Computed values

BaNi2P2 (I4/mmm, no. 139) (+3.6% equibiaxial strain in (001), other strain components zero) was studied in r2SCAN meta-GGA (remark: without LO-TO splitting), where its highest optical phonon frequency at Γ equals 309 1/cm.
Within HSE06 hybrid DFT, Ga2Al5As5Bi2 (R3m, no. 160) is found to have a calculated VBM–CBM gap of 0.00 eV.
Within r2SCAN meta-GGA, Rh4PdPt5 (P4/mmm, no. 123) is found to have an absorptive part of the interband relative permittivity at 0.5 eV of 250, an absorptive part of the interband relative permittivity at 0.75 eV of 102, an absorptive part of the interband relative permittivity at 1 eV of 58, an absorptive part of the interband relative permittivity at 1.25 eV of 42, an absorptive part of the interband relative permittivity at 1.5 eV of 34 and an absorptive part of the interband relative permittivity at 2 eV of 24.
ScAg2Si2 (I4/mmm, no. 139) (lattice parameters set to EuAg2Si2 values) was studied in GGA-PBEsol, where its lowest zone-center optical phonon frequency (negative if imaginary) equals 78.79 1/cm.
CuGeF6 (P-1, no. 2) was studied in r2SCAN meta-GGA, where its V/N equals 11.7 Å^3/atom.
Within r²SCAN+rVV10, grumiplucite (Bi2HgS4) (C2/m, no. 12) (at T = 300 K) is found to have a κL,a of 1.1 W/m·K, a κL along b of 2.4 W/m·K and a LTC along the c-axis of 1.3 W/m·K.
Within r2SCAN meta-GGA, GaTaO4 (Pnc2, no. 30) is found to have a distance to the convex hull of 27 meV/atom, a cohesion energy of 6.35 eV/atom, a density of 8.19 g/cm³ and a SOC-corrected formation energy of -2.658 eV/atom.
Within r2SCAN meta-GGA, Yb5Ag3 (I4/mcm, no. 140) is found to have a (ρλ)_max (worst transport axis) of 31.2 ×10⁻¹⁶ Ω m².